Formula	Space group	Method	γ (r2SCAN, with SOC correction if any) [mJ/(mol K²)]	T_c (anisotropic Eliashberg, r2SCAN, any SOC correction included) [K]	λ_e-ph	Superconducting critical temperature T_c from the isotropic Eliashberg equations [K]	Defect-free London length λ_L calculated with r2SCAN, including the spin-orbit correction if any [nm]	ξ_clean [nm]
Ta3C	R-3m	Eliashberg theory (on r²SCAN's linear response, with PBEsol's spin-orbit correction)	5.80	0.9	0.51	0.7	62	595